Formula & Symmetry & Case & Theory & Result \\
\hline
MoTi2Si6 & No. 21 & - & DFT-r2SCAN & D(EF) 0.26 per eV per atom \\
RhSn3 & Cmce & - & DFT-r2SCAN & computed E_gap 0.00 eV \\
Nd4GeO8 & Pnma & - & DFT-r2SCAN & me* along c 0.45 m₀; electron mass parallel to the b-axis 0.56 m₀; electron effective mass along a 0.58 m₀ \\
TaSi2 (0001) on top of trigonal La2O3 (0001) & - & - & r²SCAN+rVV10 & shortest film–substrate distance 2.00 Å; interfacial dipole shift 1.31 eV \\
ThTe3 & P21/m & at 300 K & r²SCAN+rVV10 & ω at 50% κph accumulation (100 nm grains) 35 cm⁻¹; ω at 90% κph accumulation (100 nm grains) 90 cm⁻¹ \\
SnZnNb4C2 & No. 187 & neutral V_C, 32-atom cell & DFT-r2SCAN & mean radial shift ⟨Δr⟩ of the defect's first neighbours (negative if inward) -0.024 Å; maximum displacement of a host atom from its unrelaxed position 0.064 Å \\
MgCe2K3S6 & No. 12 & - & DFT-HSE06 & computed smallest direct gap 0.18 eV \\
CaO2 & No. 139 & at 8 GPa & DD-RSH-CAM & computed direct band gap 6.953 eV \\